ThCaCs2Te4 in P2/m was studied in r2SCAN+rVV10 shifted to the HSE06 gap, where its theoretical absorption onset relative to the band gap equals 0.64 eV, its direct absorption onset at α = 10 μm⁻¹ equals 2.86 eV, its direct contribution to the absorption coefficient at 589 nm equals 0.054 per μm and its theoretical maximum power conversion efficiency of a 0.5 μm thick solar cell from direct absorption equals 10.0 %.
Within DFT (LDA), AgNaKRbF6 in F-43m is found to have a cell volume per atom of 14.6 Å³/atom.